First-principles data

Within RPA, on RPBE's structures, a (001) slab of HfPt$_{5}$Bi$_{2}$ (I4/mmm) (sites: 2) is found to have a RPA adsorption energy of CO of -0.04 eV.